Computed values

Formula & Symmetry & Functional & Result \\
\hline
As1 C3 Hf3 Zr1 & Pmmm, No. 47 & DFT-PBE & unit cell volume 116.0 Å³; number of atoms in the cell 8 \\
ScLiIn2 & P4/mmm & DFT-PBEsol & unit cell volume 81.39 Å³; number of atoms in the cell 4; volume per atom 20.35 Å³ \\
Cs2PdC2 & P-3m1 & DFT-PBEsol & unit cell volume 140.8 Å³; number of formula units Z 1 \\
zinc-blende AlAs & F-43m, No. 216 & PET-MAD-S 1.6+D3(BJ) (machine-learned potential) & unit cell volume 180.7 Å³; number of formula units Z 4; volume per atom 22.58 Å³ \\
Bi6 O12 Se1 & R-3, No. 148 & DFT-r2SCAN & unit cell volume (hexagonal axes) 862.4 Å³; number of atoms in the cell 57 \\
cubic BaZrO3 & - & BLYP & unit cell volume 78.01 Å³; number of atoms in the cell 5 \\
Tc3Ni7 & C2/m & DFT-r2SCAN & unit cell volume 233.4 Å³; number of atoms in the cell 20 \\
LaYAl2O6 & R32 & DFT-PBE & unit cell volume (hexagonal axes, Z = 3) 323.7 Å³; volume per atom 10.79 Å³ \\